Compound & Space group & Functional & Result \\
\hline
ordered Ga0.75Al0.25N & P3m1, No. 156 & vdW-DF3-opt2 & cell volume (8 atoms) 90.41 Å³ \\
K2BiSbTe4 & C2/m & PET-OMat-S (machine-learned potential) & unit cell volume 597.4 Å³; number of atoms in the cell 16 \\